First-principles data

Task: estimate the HSE06 hybrid DFT result for cubic Co3Ni (Pm-3m) (at a pressure of 4.5 GPa).
Answer: lowest Γ-point phonon frequency excluding acoustic modes (imaginary reported as negative) 199.6 1/cm

Task: estimate the DFT (PBEsol) result for delafossite YCuO2 (R-3m).
Answer: lowest Γ-point phonon frequency excluding acoustic modes (imaginary reported as negative) 121.3 1/cm, average ε∞ 5.027, n∞ (orientational average) 2.242 and optical birefringence (extraordinary minus ordinary) -0.137

Q: What does HSE06 hybrid DFT give for tetragonal Sr2BaAl (P4mm)?
A: The lowest Γ-point phonon frequency excluding acoustic modes (imaginary reported as negative) is 50.79 1/cm.

Q: What does DFT (PBEsol) give for cubic SrYAl4 (F-43m) (-1% isotropic strain within the (110) plane)?
A: The lowest Γ-point phonon frequency excluding acoustic modes (imaginary reported as negative) is 139.0 1/cm.

Task: estimate the r²SCAN+D3(BJ) result for trigonal BS (P-3m1).
Answer: lowest Γ-point phonon frequency excluding acoustic modes (imaginary reported as negative) 210.9 1/cm, average κL at room temperature 153.0 W/mK, κL perpendicular to c at room temperature 226.3 W/mK and average lattice thermal conductivity of the isotopically pure crystal at room temperature 169.4 W/mK

Q: What does MACE-MPA-0 (machine-learned potential) give for Al4As3Sb (R3m) (on the lattice of Ga4As3Sb)?
A: The lowest Γ-point phonon frequency excluding acoustic modes (imaginary reported as negative) is 49.88 1/cm.

Task: estimate the DFT (PBEsol) result for orthorhombic Ca4TeSeF4 (Cmmm) (+3% isotropic strain within the (001) plane).
Answer: lowest Γ-point phonon frequency excluding acoustic modes (imaginary reported as negative) 48.93 1/cm

Q: What does DFT (PBEsol) give for orthorhombic TaNb2W2Mo (Amm2)?
A: The lowest Γ-point phonon frequency excluding acoustic modes (imaginary reported as negative) is 117.1 1/cm, the electron-phonon interaction constant lambda is 0.289 and the electronic mean free path at room temperature is 13.69 nm.

Task: estimate the HSE06 hybrid DFT result for monoclinic Si3GeC6 (Cm) (+0.75% isotropic strain within the (100) plane).
Answer: lowest Γ-point phonon frequency excluding acoustic modes (imaginary reported as negative) 173.6 1/cm

Task: estimate the HSE12s result for cubic PdCuIn2 (Fm-3m).
Answer: lowest Γ-point phonon frequency excluding acoustic modes (imaginary reported as negative) 88.64 1/cm

Task: estimate the DFT (PBEsol) result for alpha-Sn (+1% isotropic strain within the (110) plane).
Answer: lowest Γ-point phonon frequency excluding acoustic modes (imaginary reported as negative) 179.6 1/cm

Q: What does CHGNet 0.3.0 (machine-learned potential) give for WO3 (Pm-3m) (+2.25% shear strain between [001] and [110])?
A: The lowest Γ-point phonon frequency excluding acoustic modes (imaginary reported as negative) is -176.9 1/cm.

Task: estimate the DFT (PBEsol) result for orthorhombic RbAgH2Br4 (I222).
Answer: lowest Γ-point phonon frequency excluding acoustic modes (imaginary reported as negative) 23.79 1/cm, average ε∞ 3.395 and n∞ (orientational average) 1.843

Q: What does MACE-MPA-0 (machine-learned potential) give for tetragonal ZrNiSi (I4/mmm)?
A: The lowest Γ-point phonon frequency excluding acoustic modes (imaginary reported as negative) is 132.2 1/cm.

Task: estimate the r2SCAN meta-GGA result for wurtzite CdTe (+1.5% [11-20]/[1-100] shear strain).
Answer: lowest Γ-point phonon frequency excluding acoustic modes (imaginary reported as negative) 28.12 1/cm

Q: What does MACE-MPA-0 (machine-learned potential) give for cubic Sr3NiO4 (Pm-3m) (remark: not the ground state)?
A: The lowest Γ-point phonon frequency excluding acoustic modes (imaginary reported as negative) is -230.1 1/cm.

Task: estimate the DFT (PBEsol) result for triclinic Cs2Au2HfSe3S (P1) (lattice fixed to that of Cs2Ag2HfSe3S).
Answer: lowest Γ-point phonon frequency excluding acoustic modes (imaginary reported as negative) 25.61 1/cm

Task: estimate the PET-OMat-S (machine-learned potential) result for trigonal NaGeBiTe3 (P3m1).
Answer: lowest Γ-point phonon frequency excluding acoustic modes (imaginary reported as negative) 39.59 1/cm

Q: What does HSE06 hybrid DFT give for Pd3Al (P63/mmc)?
A: The lowest Γ-point phonon frequency excluding acoustic modes (imaginary reported as negative) is -87.25 1/cm.

Task: estimate the PET-OMAD-S (machine-learned potential) result for anatase HfO2 (at a pressure of 12 GPa).
Answer: lowest Γ-point phonon frequency excluding acoustic modes (imaginary reported as negative) 110.0 1/cm

Task: estimate the DFT (PBEsol) result for orthorhombic CaGeO3 (Cmcm).
Answer: lowest Γ-point phonon frequency excluding acoustic modes (imaginary reported as negative) 127.9 1/cm, average κL at room temperature 15.37 W/mK and average lattice thermal conductivity of the isotopically pure crystal at room temperature 15.70 W/mK

Task: estimate the PET-OMat-S (machine-learned potential) result for cubic NbNi5 (F-43m) (at a pressure of 6 GPa).
Answer: lowest Γ-point phonon frequency excluding acoustic modes (imaginary reported as negative) 79.13 1/cm

Q: What does DFT (PBEsol) give for hexagonal UZnGa (P63/mmc)?
A: The lowest Γ-point phonon frequency excluding acoustic modes (imaginary reported as negative) is -33.33 1/cm.

Q: What does DFT (PBEsol) give for tetragonal LaPt2Ge2 (I4/mmm)?
A: The lowest Γ-point phonon frequency excluding acoustic modes (imaginary reported as negative) is -55.38 1/cm.

Q: What does r2SCAN meta-GGA give for tetragonal Co4Ni5 (I4/mmm)?
A: The lowest Γ-point phonon frequency excluding acoustic modes (imaginary reported as negative) is 160.0 1/cm.

Task: estimate the r²SCAN+D3(BJ)-ATM result for NaAl2BiO6 (R3) (on the lattice of NaTi2BiO6).
Answer: lowest Γ-point phonon frequency excluding acoustic modes (imaginary reported as negative) 141.3 1/cm

Q: What does DFT (PBEsol) give for orthorhombic Gd2MnCo2 (Immm) (remark: not the ground state)?
A: The lowest Γ-point phonon frequency excluding acoustic modes (imaginary reported as negative) is 97.48 1/cm.

Q: What does PET-OMat-S (machine-learned potential) give for orthorhombic Na4Au2PAs (Amm2)?
A: The lowest Γ-point phonon frequency excluding acoustic modes (imaginary reported as negative) is 38.78 1/cm.

Task: estimate the r2SCAN meta-GGA result for tetragonal InAl2NP2 (I-4m2) (+2.25% [100]/[001] shear strain).
Answer: lowest Γ-point phonon frequency excluding acoustic modes (imaginary reported as negative) 87.69 1/cm, average κL at room temperature 16.39 W/mK, κL perpendicular to c at room temperature 20.30 W/mK and average lattice thermal conductivity of the isotopically pure crystal at room temperature 16.42 W/mK

Q: What does CHGNet 0.3.0 (machine-learned potential) give for tetragonal WMoSn (I4/mmm) (remark: doubtful: it relaxed to a cell whose proportions differ from the given one's by over 8%)?
A: The lowest Γ-point phonon frequency excluding acoustic modes (imaginary reported as negative) is 35.77 1/cm.

Task: estimate the vdW-DF result for cubic Mg2AuAs (Fm-3m).
Answer: lowest Γ-point phonon frequency excluding acoustic modes (imaginary reported as negative) 60.95 1/cm

Q: What does r2SCAN meta-GGA give for orthorhombic Cu2SiS3 (Cmc21) (-2% strain applied along the [100] axis)?
A: The lowest Γ-point phonon frequency excluding acoustic modes (imaginary reported as negative) is 70.40 1/cm, the average ε∞ is 7.863 and the n∞ (orientational average) is 2.804.